Calculated properties

## rhombohedral Sc$_{4}$RuPt$_{2}$ in R-3m
r2SCAN results
number of electrons in occupied 3d states per Sc atom: 1.8
occupied Sc 3d band center relative to the Fermi level: -2.24 eV
number of electrons in occupied 4d states per Ru atom: 7.6
occupied Ru 4d band center relative to the Fermi level: -1.88 eV
number of electrons in occupied 5d states per Pt atom: 8.9
occupied Pt 5d band center relative to the Fermi level: -3.99 eV

## Ti2Fe5GaB2 in P4/mbm
r2SCAN results
number of electrons in occupied 4p states per Ga atom: 2.6
occupied Ga 4p band center relative to the Fermi level: -3.83 eV
number of electrons in occupied 2p states per B atom: 2.7
occupied B 2p band center relative to the Fermi level: -4.30 eV

## monoclinic BaRhNbO$_{6}$ in C2
r2SCAN results
number of electrons in occupied 2p states per O atom: 4.9
occupied O 2p band center relative to the valence band maximum: -2.85 eV

## hexagonal Y$_{2}$RhSi$_{3}$ in P6/mmm
r2SCAN results
number of electrons in occupied 4d states per Y atom: 2.1
occupied Y 4d band center relative to the Fermi level: -2.68 eV
number of electrons in occupied 4d states per Rh atom: 8.5
occupied Rh 4d band center relative to the Fermi level: -2.75 eV
number of electrons in occupied 3p states per Si atom: 3.0
occupied Si 3p band center relative to the Fermi level: -3.49 eV